Calculations on M'-LuTaO4 (space group P2/c) with PET-OMAD-S (machine-learned potential) yield a lowest zone-center optical phonon frequency (negative if imaginary) of 66.75 cm⁻¹, a directionally averaged linear coefficient of thermal expansion (CTE) at 300 K of 6.772 ppm/K, a heat-capacity-weighted average of the mode Grüneisen parameters at 300 K of 0.875, a C_p at 300 K of 119.34 J/(mol K) and an entropy at 298.15 K of 136.38 J/(mol K).

Calculations on ZrSe (space group P4/nmm) with PET-OMAD-S (machine-learned potential) yield a lowest zone-center optical phonon frequency (negative if imaginary) of 75.04 cm⁻¹, a directionally averaged linear coefficient of thermal expansion (CTE) at 300 K of 16.68 ppm/K, a heat-capacity-weighted average of the mode Grüneisen parameters at 300 K of 1.563, a C_p at 300 K of 48.60 J/(mol K) and an entropy at 298.15 K of 69.28 J/(mol K).